First-principles data

- β-cobalt: r²SCAN net magnetic moment μ 1.82 μB per atom [experiment: saturation moment per atom = 1.739 μB (fcc)]
- cubic BaLa₃Cu₄O₁₂ (Im-3, no. 204): r²SCAN volumetric mass density 7.19 g cm⁻³, decomposition energy ΔEd (compound minus competing phases) 29 meV atom⁻¹, cohesion energy 5.26 eV atom⁻¹, total DOS at the Fermi energy 0.21 per eV per atom
- rhombohedral scandium carbodiimide (Sc₂(CN₂)₃) (R-3c, no. 167): r2SCAN+rVV10 calculated E_gap 3.67 eV
- mullite-type YMn₂O₅: PBEsol+DMFT at 600 K spectral weight on magnetic ions normalised to the total at the poorer edge of the DMFT energy gap, assigned 0 if there is no gap or a broad band sets it 28 %
- tetragonal Ba₁₃O₁₂ (I4/m, no. 87): optB86b-vdW cell volume per atom 22.0 Å³/atom
- rhombohedral KTlI₂ (R3m, no. 160): HSE06 elastic Debye temperature θD 101.1 K
- monoclinic Y₄GeSb₂Se (P2/m, no. 10): HSE06 calculated fundamental gap including spin–orbit effects 0.00 eV
- orthorhombic Li₂Ge₄O₉ (Pca2₁, no. 29): WC (remark: doubtful: it includes the strain energy of another functional's geometry) heat of formation -1.72 eV atom⁻¹
- triclinic C₁₁H₁₄BrNO₂ (P-1, no. 2): r2SCAN+rVV10 shifted to the HSE06 gap direct-transition absorption onset at α = 1 × 10⁴ cm⁻¹ 4.70 eV, calculated absorption onset relative to the band gap 0.00 eV, direct-transition absorption onset at α = 10 × 10⁴ cm⁻¹ 4.74 eV, α at 589 nm (direct transitions only) 0.00 per μm, ideal solar cell efficiency η (thickness L = 0.5 μm, direct absorption) 0.0 %
- Al₂O₃(100) (C2/m) with a ScF₃(100) (Pm-3m) overlayer: r2SCAN+rVV10 ideal work of separation (W_sep) 0.485 J m-2, shortest interfacial contact distance 1.87 Å, interface dipole barrier -0.822 eV
- FeB-type hafnium monosilicide: PBEsol (remark: doubtful) volumetric mass density 10.29 g cm⁻³ [experiment: density = 10.28 g/cm³ (X-ray)]
- monoclinic V₂NbC₂ (C2/c, no. 15): r2SCAN+SOC heat of formation -0.61 eV atom⁻¹
- orthorhombic bismuth metasilicate (Cmc2₁, no. 36): r²SCAN (remark: signs depend on the cell's orientation) second-order NLO tensor element d32 -2.62 pm/V, second-order NLO tensor element d33 -1.43 pm/V, second-order NLO tensor element d31 0.29 pm/V
- ScTiP (Pnma): r²SCAN maximum on-site magnetic moment 0.67 μ_B, μ0M 0.00 T, Fermi-level spin polarization magnitude 0.00 %, energy gain of the FM state over the most stable alternative spin configuration -7 meV per magnetic atom
- KBaNpS4 (I4mm): r2SCAN+rVV10 electron effective mass for density of states calculations 8.5 m_0, Nc at 300 K 6.2e+20 cm^-3, energy separation to the next conduction band of the same spin 0.05 eV, hole effective mass 4.1 m_0, density-of-states mass md* for holes 5.2 m_0, valence-band effective DOS at 300 K 3e+20 cm^-3
- orthorhombic La₆Sn₂Si (Amm2, no. 38): r²SCAN paramagnetic Curie–Weiss temperature 37 K
- SrPtAl (Pnma): r²SCAN density of states at the Fermi level 0.48 per eV per atom
- tetragonal RhPt₆Cu₂ (P4₂/mnm, no. 136): r²SCAN small-sphere absorption in water over the 400–700 nm range 11 μm²/μm³, small-sphere absorption in water over the 700–1350 nm range 2.1 μm²/μm³
- UVB4 (Pbam): r²SCAN (remark: metallic, and in good metals electrons carry most of the heat) Pugh's ratio B/G 1.06, longitudinal acoustic velocity 7.44 km/s, sound velocity vT (shear mode) 4.81 km/s, mean sound velocity vm 5.28 km/s, T_Debye 728 K, minimal lattice thermal conductivity (k_min) 2.0 W/m·K
- CsAu3S2 (P-3m1): r2SCAN shifted to the HSE06 gap + SOC calculated absorption onset relative to the band gap 0.05 eV, direct-transition absorption onset at α = 10 × 10⁴ cm⁻¹ 3.03 eV, α at 589 nm (direct transitions only) 0.00 per μm, ideal solar cell efficiency η (thickness L = 0.5 μm, direct absorption) 12.7 %
- CaTi2O5 (Pbam): r²SCAN hull distance 0.0 meV atom⁻¹, cohesion energy 6.62 eV atom⁻¹, volumetric mass density 3.80 g cm⁻³
- RhGaAl (I4mm): r²SCAN imaginary part of the dielectric constant due to interband transitions at 0.5 eV 0.00, imaginary part of the dielectric constant due to interband transitions at 0.75 eV 0.03, imaginary part of the dielectric constant due to interband transitions at 1 eV 0.63, imaginary part of the dielectric constant due to interband transitions at 1.25 eV 6.0, imaginary part of the dielectric constant due to interband transitions at 1.5 eV 12, imaginary part of the dielectric constant due to interband transitions at 2 eV 12
- erniggliite (Tl₂SnAs₂S₆), at 300 K: r2SCAN+rVV10 wavenumber below which vibrational modes carry 50% of the heat current 49 cm⁻¹, wavenumber below which vibrational modes carry 90% of the heat current 271 cm⁻¹
- tetragonal Mg₂GeSe₄ (I-42m, no. 121), at 600 K: r2SCAN+rVV10 third-order force as a percentage of the second-order force for classical thermal displacements 26, four-phonon scattering as a percentage of all scattering of heat-carrying phonons 19, percentage of κ_lat carried by phonon coherences 8
- Mg4Se3S (Pm-3m): r²SCAN mean Mg on-site force constant 65 N/m, mean Se on-site force constant 101 N/m, mean S on-site force constant 75 N/m
- CdSbP (C2), +1% uniaxial strain along [100]: HSE06 distance from cadmium to the furthest atom in its first coordination sphere 2.951 Å, mean strain normal to the load axis -0.318 %
- In(101)/4H-type SiC(10−10) interface: r2SCAN+rVV10 (remark: this method failed its lab check) separation work 2.18 J m-2, work of adhesion (limited to the metal's work of cohesion) 1.03 J m-2, contact angle θ 0 degrees [experiment: In on SiC: work of adhesion = 0.175 J/m² (1073 K, liquid metal)]
- K3MgCoBiO6 (C2): r2SCAN+rVV10 (remark: doubtful: it includes the strain energy of another functional's geometry) heat of formation -1.69 eV atom⁻¹
- MgTiPtZn (F-43m): r²SCAN shortest Mg–Pt distance 2.72 Å, shortest Mg–Zn distance 2.72 Å, shortest Ti–Pt distance 2.72 Å
- WMo2Te4Se2 (P3m1): r2SCAN+rVV10 hull distance 65 meV atom⁻¹, cohesion energy 4.32 eV atom⁻¹, volumetric mass density 7.82 g cm⁻³, ΔEf with SOC -0.329 eV atom⁻¹
- defect chalcopyrite ZnGa2Te4 (I-4), at 600 K: r2SCAN+rVV10 median mean free path (MFP) of heat-conducting phonons 44 nm, median group velocity of heat-carrying phonons 1.7 km/s, median heat-carrier lifetime 21 ps
- tetragonal ThPd₂Ge₂ (I4/mmm, no. 139): r²SCAN imaginary part of the dielectric constant due to interband transitions at 3 eV 9.0, imaginary part of the dielectric constant due to interband transitions at 5 eV 11